Compound & Space group & System & Theory & Remark & Directionally averaged lattice thermal conductivity κL at 600 K from the r2SCAN phonon BTE [W/m·K] & Lattice thermal conductivity along the least conductive direction at 600 K (BTE, r2SCAN) [W/m·K] & max/min LTC anisotropy at 600 K (DFT-r2SCAN + BTE) \\
\hline
Ba2 Ir1 O5 & Pnma, #62 & temperature: 600 & Boltzmann equation in r²SCAN & without scattering by spins & 0.99 & 0.71 & 2.01 \\